rev-vdW-DF2 run on SnSiTe₃ in P3̄1m, #162 finished: conventional cell volume = 311.7 Å³, number of formula units Z = 2, volume per atom = 31.17 Å³
DFT-r2SCAN run on Fe3Pd4 in C2/m finished: conventional cell volume = 195.3 Å³, number of atoms in the cell = 14